formula, space group, theory, remark, result
monoclinic Pd₅Sr₆O₁₅, C2, r2SCAN, -, energy above the convex hull 10 meV per atom; cohesion energy 4.63 eV/atom; crystal density 5.99 g/cm^3
triclinic C₃₀H₃₈N₆O₄, P1̄, r2SCAN+rVV10, -, energy above the convex hull 148 meV per atom; cohesion energy 4.80 eV/atom; crystal density 1.37 g/cm^3
tetragonal Cs₂SeBr₂F₄, I4/mmm, r2SCAN+rVV10, -, energy above the convex hull 46 meV per atom; cohesion energy 3.17 eV/atom; crystal density 4.46 g/cm^3
trigonal GaTbTeO₆, P312, r2SCAN, 4f levels left out, energy above the convex hull 0.0 meV per atom; crystal density 6.76 g/cm^3; E_form (SOC) -2.239 eV/atom
monoclinic TmPm₂Tl₃Se₆, C2/m, r2SCAN+rVV10, 4f levels left out, energy above the convex hull 3 meV per atom; crystal density 7.33 g/cm^3; E_form (SOC) -1.557 eV/atom
C13H18N2OS, Cc, r2SCAN+rVV10, -, energy above the convex hull 157 meV per atom; cohesion energy 4.63 eV/atom; crystal density 1.36 g/cm^3
monoclinic MoGd₂O₆, C2/c, r2SCAN, -, energy above the convex hull 0.0 meV per atom; cohesion energy 6.56 eV/atom; crystal density 7.06 g/cm^3
monoclinic SnRb₂S₃, C2/m, r2SCAN+rVV10, -, energy above the convex hull 0.0 meV per atom; cohesion energy 3.51 eV/atom; crystal density 3.31 g/cm^3; E_form (SOC) -1.114 eV/atom
rhombohedral SrMoB₂O₆, R3̄, r2SCAN+U, -, energy above the convex hull 39 meV per atom; crystal density 4.25 g/cm^3
orthorhombic NaAs, P2₁2₁2₁, r2SCAN, -, energy above the convex hull 0.0 meV per atom; cohesion energy 2.49 eV/atom; crystal density 3.37 g/cm^3
triclinic Cu(NO₃)₂ (copper(II) nitrate), P1̄, r2SCAN+rVV10, -, energy above the convex hull 7 meV per atom; cohesion energy 3.83 eV/atom; crystal density 3.32 g/cm^3